Calculated properties

| Formula | Symmetry | Theory | Result |
|---|---|---|---|
| trigonal Cu₂Ge₂LaSc | P-3m1, No. 164 | r2SCAN meta-GGA | energy above hull 0.0 meV/atom; cohesive energy 4.65 eV/atom; states at Fermi level 0.31 per eV per atom; unenhanced Sommerfeld coefficient 4.44 mJ/(mol K²); density 6.66 g/cm³ |
| PaSi2 | P6/mmm | r2SCAN meta-GGA | energy above hull 0.0 meV/atom; cohesive energy 5.76 eV/atom; states at Fermi level 0.93 per eV per atom; unenhanced Sommerfeld coefficient 6.60 mJ/(mol K²); density 8.62 g/cm³; formation energy with spin-orbit coupling -0.547 eV/atom |
| orthorhombic IrPtTaV | Pmmm, No. 47 | r2SCAN meta-GGA | energy above hull 25 meV/atom; cohesive energy 7.03 eV/atom; states at Fermi level 0.51 per eV per atom; unenhanced Sommerfeld coefficient 4.76 mJ/(mol K²); density 17.09 g/cm³; formation energy with spin-orbit coupling -0.670 eV/atom |
| Sr9Pb3N2 | P-3m1 | r2SCAN meta-GGA | energy above hull 0.0 meV/atom; cohesive energy 3.21 eV/atom; states at Fermi level 0.47 per eV per atom; unenhanced Sommerfeld coefficient 15.4 mJ/(mol K²); density 5.36 g/cm³; formation energy with spin-orbit coupling -0.789 eV/atom |
| CaAu2P | Cm | r2SCAN meta-GGA | energy above hull 83 meV/atom; cohesive energy 3.76 eV/atom; states at Fermi level 0.43 per eV per atom; unenhanced Sommerfeld coefficient 4.08 mJ/(mol K²); density 8.88 g/cm³; formation energy with spin-orbit coupling -0.694 eV/atom |
| BaVSe2S | Amm2 | r2SCAN meta-GGA | energy above hull 45 meV/atom; cohesive energy 4.45 eV/atom; states at Fermi level 0.44 per eV per atom; unenhanced Sommerfeld coefficient 5.20 mJ/(mol K²); density 5.12 g/cm³ |
| rhombohedral AlMg₂Pd₄Y | R-3m, No. 166 | r2SCAN meta-GGA | energy above hull 47 meV/atom; cohesive energy 4.23 eV/atom; states at Fermi level 0.37 per eV per atom; unenhanced Sommerfeld coefficient 6.88 mJ/(mol K²); density 7.24 g/cm³ |
| Cu2(SeH)Se | C2/m | r²SCAN+rVV10 | energy above hull 31 meV/atom; cohesive energy 3.32 eV/atom; states at Fermi level 0.46 per eV per atom; unenhanced Sommerfeld coefficient 5.45 mJ/(mol K²); density 5.58 g/cm³ |
| cubic AgGaLa₂ | Fm-3m, No. 225 | r2SCAN meta-GGA | energy above hull 25 meV/atom; cohesive energy 3.85 eV/atom; states at Fermi level 0.80 per eV per atom; unenhanced Sommerfeld coefficient 7.52 mJ/(mol K²); density 6.86 g/cm³ |
| monoclinic AgBa₃Zn₃ | C2/m, No. 12 | r2SCAN meta-GGA | energy above hull 36 meV/atom; cohesive energy 2.11 eV/atom; states at Fermi level 0.89 per eV per atom; unenhanced Sommerfeld coefficient 14.63 mJ/(mol K²); density 5.21 g/cm³ |
| Pd6SiBi2 | Immm | r2SCAN meta-GGA | energy above hull 91 meV/atom; cohesive energy 4.09 eV/atom; states at Fermi level 0.33 per eV per atom; unenhanced Sommerfeld coefficient 7.11 mJ/(mol K²); density 10.64 g/cm³; formation energy with spin-orbit coupling -0.298 eV/atom |
| monoclinic As₆CoPd | C2/m, No. 12 | r2SCAN meta-GGA | energy above hull 49 meV/atom; cohesive energy 3.48 eV/atom; states at Fermi level 0.39 per eV per atom; unenhanced Sommerfeld coefficient 7.28 mJ/(mol K²); density 6.79 g/cm³ |
| tetragonal Mo₄NbW₅ | P4/mmm, No. 123 | r2SCAN meta-GGA | energy above hull 25 meV/atom; cohesive energy 6.90 eV/atom; states at Fermi level 0.46 per eV per atom; unenhanced Sommerfeld coefficient 11.0 mJ/(mol K²); density 14.51 g/cm³; formation energy with spin-orbit coupling -0.013 eV/atom |
| orthorhombic BaCa₂Pd | Cmcm, No. 63 | r2SCAN meta-GGA | energy above hull 39 meV/atom; cohesive energy 2.95 eV/atom; states at Fermi level 0.49 per eV per atom; unenhanced Sommerfeld coefficient 4.64 mJ/(mol K²); density 3.71 g/cm³ |
| monoclinic La₄NSn₂ | P2₁/m, No. 11 | r2SCAN meta-GGA | energy above hull 34 meV/atom; cohesive energy 4.92 eV/atom; states at Fermi level 0.21 per eV per atom; unenhanced Sommerfeld coefficient 3.50 mJ/(mol K²); density 6.05 g/cm³; formation energy with spin-orbit coupling -1.065 eV/atom |
| monoclinic In₆Sn₂Zn | C2/m, No. 12 | r2SCAN meta-GGA | energy above hull 87 meV/atom; cohesive energy 2.40 eV/atom; states at Fermi level 0.42 per eV per atom; unenhanced Sommerfeld coefficient 9.00 mJ/(mol K²); density 7.18 g/cm³; formation energy with spin-orbit coupling 0.084 eV/atom |
| triclinic Au₅Bi₂Ga₂ | P-1, No. 2 | r2SCAN meta-GGA | energy above hull 80 meV/atom; cohesive energy 3.07 eV/atom; states at Fermi level 0.36 per eV per atom; unenhanced Sommerfeld coefficient 7.56 mJ/(mol K²); density 12.22 g/cm³; formation energy with spin-orbit coupling -0.026 eV/atom |
| orthorhombic AgCuIn | Ima2, No. 46 | r2SCAN meta-GGA | energy above hull 67 meV/atom; cohesive energy 3.04 eV/atom; states at Fermi level 0.19 per eV per atom; unenhanced Sommerfeld coefficient 1.38 mJ/(mol K²); density 9.22 g/cm³ |
| monoclinic Ir₂Mo₄Rh₃ | C2/m, No. 12 | r2SCAN meta-GGA | energy above hull 74 meV/atom; cohesive energy 6.10 eV/atom; states at Fermi level 0.67 per eV per atom; unenhanced Sommerfeld coefficient 14.22 mJ/(mol K²); density 13.65 g/cm³; formation energy with spin-orbit coupling -0.207 eV/atom |
| MgHfZr4 | P21/m | r2SCAN meta-GGA | energy above hull 115 meV/atom; cohesive energy 5.05 eV/atom; states at Fermi level 1.12 per eV per atom; unenhanced Sommerfeld coefficient 15.90 mJ/(mol K²); density 6.80 g/cm³; formation energy with spin-orbit coupling 0.091 eV/atom |
| orthorhombic AlCu₁₄Zn | Amm2, No. 38 | r2SCAN meta-GGA | energy above hull 24 meV/atom; cohesive energy 3.77 eV/atom; states at Fermi level 0.31 per eV per atom; unenhanced Sommerfeld coefficient 11.5 mJ/(mol K²); density 8.68 g/cm³ |
| tetragonal Ag₃AlPd₁₂ | P4/mmm, No. 123 | r2SCAN meta-GGA | energy above hull 25 meV/atom; cohesive energy 4.02 eV/atom; states at Fermi level 1.02 per eV per atom; unenhanced Sommerfeld coefficient 38.4 mJ/(mol K²); density 11.11 g/cm³ |
| tetragonal FeGa₂Pd₉ | P4/mmm, No. 123 | r2SCAN meta-GGA | energy above hull 44 meV/atom; cohesive energy 4.29 eV/atom; states at Fermi level 0.72 per eV per atom; unenhanced Sommerfeld coefficient 20.4 mJ/(mol K²); density 10.95 g/cm³ |
| monoclinic AgMnSrTe₃ | P2₁/m, No. 11 | r²SCAN+rVV10 | energy above hull 76 meV/atom; cohesive energy 3.50 eV/atom; states at Fermi level 0.47 per eV per atom; unenhanced Sommerfeld coefficient 6.66 mJ/(mol K²); density 6.32 g/cm³; formation energy with spin-orbit coupling -0.820 eV/atom |